Computed values

Crystal & Space group & Theory & Result \\
\hline
Al₄SbAs₃ & P4̄3m, no. 215 & DFT-r2SCAN & cell volume V 195.6 Å³; number of formula units Z 1; volume per atom 24.45 Å³ \\
NiMoB & P4/nbm, no. 125 & PET-OMat-S (machine-learned potential) & cell volume V 253.7 Å³; number of atoms in the cell 24 \\
tetragonal LaBiOS₂ & - & rev-vdW-DF2 & cell volume V 228.2 Å³; number of atoms in the cell 10 \\
GaAlSb₂ & P3m1, no. 156 & revPBE+D3(BJ) & unit cell volume 113.8 Å³; number of formula units Z 1 \\
Y₆WO₁₂ & R3̄, no. 148 & PET-MAD-S 1.6 (machine-learned potential) & unit cell volume (hexagonal axes) 769.9 Å³; number of atoms in the cell 57; volume per atom 13.51 Å³ \\
C₆H₁₂PN₃ & R3m, no. 160 & DFT-r2SCAN & volume of the conventional unit cell (hexagonal axes, 66 atoms) 564.3 Å³ \\
Li2AsPS6 & Cm & PET-OMat-S+D3(BJ) (machine-learned potential) & volume of the unit cell (20 atoms) 395.3 Å³ \\
Ba₂SrPbTe₂S₂ & P2/m, no. 10 & PET-MAD-S 1.6 (machine-learned potential) & cell volume 280.7 Å³; number of atoms in the cell 8 \\
ZnBe₃Te₄ & P4̄3m, no. 215 & r2SCANh & cell volume 191.9 Å³; number of atoms in the cell 8 \\
Mg₂ZrCu & P4/mmm, no. 123 & DFT-r2SCAN & conventional cell volume (Z = 1) 74.84 Å³ \\
Si3GeSn2 & P3m1 & PET-OMat-S (machine-learned potential) & volume of the conventional unit cell (12 atoms) 308.8 Å³ \\
LaAlRu₂O₆ & R3, no. 146 & SevenNet-0 (machine-learned potential) & cell volume V (hexagonal axes) 339.2 Å³; number of formula units Z 3; volume per atom 11.31 Å³ \\
Lu₄Te₅S & Pm, no. 6 & DFT-HSE06 & conventional cell volume 325.7 Å³; number of formula units Z 1 \\
Al₂SbAs & P4̄m2, no. 115 & DFT-PBE & cell volume V 107.1 Å³; number of formula units Z 1 \\
Bi2CdO6 & P-31m & DFT-r2SCAN & unit cell volume (Z = 1) 127.1 Å³ \\
FeNi2 & I4/mmm & MEAM (force field) & cell volume V 68.01 Å³; number of atoms in the cell 6 \\